Computed values

When rock-salt YS is calculated with revPBE, the unit cell volume (Z = 4) is 172.1 Å³.
When CaAl₂O₄ (P2₁/m) is calculated with SevenNet-0+D3(BJ) (machine-learned potential), the unit cell volume (Z = 2) is 145.9 Å³ and the volume per atom is 10.42 Å³.
When WO₃ (P2₁2₁2₁) is calculated with r²SCAN+U, the unit cell volume (Z = 8) is 539.8 Å³ and the volume per atom is 16.87 Å³.
We ran rSCAN on Ba₂MgTeO₆ (Fm3̄m) and found that its unit cell volume is 537.2 Å³ and its number of atoms in the cell is 40.
We ran r²SCAN+D3(BJ) on C20H28Cl2O4 (P21/c) and found that its unit cell volume is 978.8 Å³ and its number of formula units Z is 2.
We ran PET-MAD-S 1.6 (machine-learned potential) on Ba2PbSn3O9 (P4/mmm) and found that its unit cell volume (Z = 1) is 208.7 Å³.
We ran GGA-PBEsol on V₂Co₃Cu (Amm2) and found that its unit cell volume (12 atoms) is 134.4 Å³ and its volume per atom is 11.20 Å³.
We ran vdW-DF-cx on Cs₂NaAlF₆ (Fm3̄m) and found that its unit cell volume (Z = 4) is 626.6 Å³ and its volume per atom is 15.66 Å³.
We ran r²SCAN on ordered Cs₀.₂K₀.₄Na₀.₄H (C2/m) and found that its unit cell volume is 437.9 Å³, its number of atoms in the cell is 20 and its volume per atom is 21.89 Å³.
We ran BLYP on Mg₄S₅O₃ (R3) and found that its unit cell volume (hexagonal axes) is 570.4 Å³ and its number of atoms in the cell is 36.
When CrCu5 (Cmmm) is calculated with PET-OMat-S (machine-learned potential), the unit cell volume (Z = 2) is 147.5 Å³.
When K₃LuBr₆ (C2/m) is calculated with r²SCAN, the unit cell volume is 734.6 Å³, the number of atoms in the cell is 20 and the volume per atom is 36.73 Å³.